Simulation summary

Crystal & Symmetry & Method & Remark & Result \\
\hline
CsGeI6Sb & P312 & LDA & doubtful: it relaxed to a cell whose proportions differ from the given one's by over 8% & volume of the conventional unit cell (Z = 1) 398.6 Å³ \\
Cu2Se3SiTeZn & Cm & r2SCANh & - & unit-cell volume 358.2 Å³; number of formula units Z 2 \\